r2SCAN+rVV10 predicts that SnSO [P21212, orthorhombic] has a unit-cell volume of 224.8 Å³ and a number of atoms in the cell of 12.

PET-OMat-S (machine-learned potential) predicts that SnMg14Sb [Amm2, orthorhombic] has a unit-cell volume (Z = 2) of 739.3 Å³.

r2SCANh predicts that grossite (Al4CaO7) has a unit-cell volume (48 atoms) of 592.3 Å³.

r2SCAN gives Th2GeSi [Pmc21, orthorhombic] a unit-cell volume of 201.2 Å³, a number of formula units Z of 2 and a volume per atom of 25.15 Å³.

HSE06 predicts that Cu4SiP [R-3m, rhombohedral] has a unit-cell volume (hexagonal axes, 18 atoms) of 251.2 Å³ and a volume per atom of 13.95 Å³.

PET-MAD-S 1.6 (machine-learned potential) predicts that AlTi3B [Pm-3m, cubic] has a unit-cell volume of 77.40 Å³, a number of atoms in the cell of 5 and a volume per atom of 15.48 Å³.

PET-OMat-S (machine-learned potential) predicts that NbIrCo [P63/mmc] has a unit-cell volume of 84.97 Å³ and a number of atoms in the cell of 6.

r2SCAN gives MoMg3O6 [R-3, rhombohedral] a unit-cell volume (hexagonal axes) of 649.2 Å³ and a number of formula units Z of 6.

PET-MAD-S 1.6 (machine-learned potential) gives SnWO5 [Pc] a unit-cell volume of 189.8 Å³ and a number of formula units Z of 2.

RPBE gives B2 AlNi [Pm-3m, cubic] a unit-cell volume (2 atoms) of 24.81 Å³.

HSE06+D3 gives S [P3221] a unit-cell volume (9 atoms) of 241.5 Å³.

SevenNet-0 (machine-learned potential) gives LiNaS [F-43m, cubic] a unit-cell volume of 242.2 Å³, a number of atoms in the cell of 12 and a volume per atom of 20.19 Å³.

GFN1-xTB (tight binding) gives In3GaN4 [Pm] a unit-cell volume of 128.9 Å³, a number of formula units Z of 1 and a volume per atom of 16.11 Å³.

EAM (force field) gives AgAl [Pmma] a unit-cell volume (4 atoms) of 67.92 Å³.

r2SCAN+rVV10 predicts that CaLiF3 [R3c, rhombohedral] has a unit-cell volume (hexagonal axes) of 327.9 Å³ and a number of formula units Z of 6.

r2SCAN gives RuCrCa2O6 [P21/c, monoclinic] a unit-cell volume of 220.0 Å³, a number of atoms in the cell of 20 and a volume per atom of 11.00 Å³.

PBEsol gives BiInBa2O6 [Fm-3m, cubic] a unit-cell volume of 602.9 Å³ and a number of atoms in the cell of 40.

r2SCAN predicts that Cs2MgFeC6N6 [Fm-3m, cubic] has a unit-cell volume (Z = 4) of 1119 Å³.

r2SCAN predicts that Al3InAs4 [I-42m, tetragonal] has a unit-cell volume of 385.8 Å³ and a number of atoms in the cell of 16.

r2SCAN gives Sc5Se6 [C2/m] a unit-cell volume of 479.6 Å³ and a number of atoms in the cell of 22.

r2SCAN gives ZnCdMg2Se3S [Amm2, orthorhombic] a unit-cell volume of 401.8 Å³, a number of formula units Z of 2 and a volume per atom of 25.11 Å³.

r2SCAN+U gives MoHfO4 [P21/c, monoclinic] a unit-cell volume (12 atoms) of 145.2 Å³ and a volume per atom of 12.10 Å³.

HSE06 predicts that ZnMg3Na2K2P4 [Fmm2, orthorhombic] has a unit-cell volume of 1094 Å³ and a number of atoms in the cell of 48.

PBEsol predicts that SnZnCuBa [R3m, rhombohedral] has a unit-cell volume (hexagonal axes) of 301.2 Å³ and a number of formula units Z of 3.